DFT results

Formula  Space group  Functional  Total spin magnetization with SOC [μB per formula unit]
PtBa$_4$As  #140  r2SCAN  0.47
AlTi$_4$Sb  #12  r2SCAN  0.54
Fe3W(PO4)6  R3  r2SCAN+U  8.00
AuLa$_3$  #62  r2SCAN  0.55